Simulation summary

r2SCAN+rVV10 run on ScNbSe4 [P1] finished: ΔHf = -1.29 eV atom⁻¹
r²SCAN run on MoFe3Al6Si2 [R-3m] finished: average volume per atom = 13.8 A^3/atom